First-principles data

Task: estimate the DFT (PBEsol) result for beta-pyrochlore RbOs2O6.
Answer: volume of the unit cell (72 atoms) 1032 Å³

Q: What does DFT (r2SCAN) give for Be4ZnSe5 (I-4m2)?
A: The cell volume V is 364.9 Å³, the number of atoms in the cell is 20 and the volume per atom is 18.25 Å³.

Task: estimate the DFT (r2SCAN) result for Ba2PdGe (Amm2, no. 38).
Answer: conventional cell volume 259.8 Å³ and number of formula units Z 2

Q: What does DFT (r2SCAN) give for Sr2TeF2 (I4/mmm, no. 139)?
A: The cell volume V is 228.2 Å³ and the number of atoms in the cell is 10.